formula, symmetry, functional, result
TiNi2Si6, #164, PET-OMat-S (machine-learned potential), unit-cell volume (9 atoms) 129.3 Å³; volume per atom 14.37 Å³
ScMg5Pt6Sn3, #156, PBE, conventional cell volume (Z = 1) 293.7 Å³
Pb3Sb2Te2S4, #166, r²SCAN+rVV10, unit cell volume (hexagonal axes) 921.4 Å³; number of atoms in the cell 33
K2Li4BiSb, #25, r²SCAN+SOC, unit-cell volume 226.9 Å³; number of atoms in the cell 8
Pd3Se, #63, PBEsol, volume of the unit cell (Z = 4) 254.0 Å³
MoCu, #11, PBEsol, unit cell volume (Z = 2) 53.49 Å³
BaMgCdBiSb, #10, r²SCAN, cell volume V 335.3 Å³; number of formula units Z 2; volume per atom 33.53 Å³
NpNb2O8, C2/m, r²SCAN, unit cell volume (22 atoms) 269.7 Å³
BeZnSeTe, #156, MACE-MPA-0 (machine-learned potential), unit cell volume 93.36 Å³; number of atoms in the cell 4; volume per atom 23.34 Å³
TiNb3Co4, #123, PBE, unit cell volume 114.0 Å³; number of atoms in the cell 8
CaCoGa, #129, r²SCAN, unit cell volume 120.8 Å³; number of atoms in the cell 6
MgCrSi4O10, #130, HISS, unit cell volume (Z = 4) 766.2 Å³; volume per atom 11.97 Å³